First-principles data

cubic Al20GdV2 [Fd-3m] / DFT (r2SCAN) / electric field gradient (EFG) Vzz at vanadium nuclei -2.41 ×10²¹ V/m² / vanadium electric field gradient (EFG) asymmetry parameter 0.01 / absolute value of eQV_zz/h at the vanadium nucleus 3.03 MHz / V NQR frequency ν_NQR (highest line) 0.650 MHz